Within DFT-r2SCAN, Zn5In2Te6Se2 (space group Cm) is found to have a cell volume of 887.4 Å³ and a number of atoms in the cell of 30.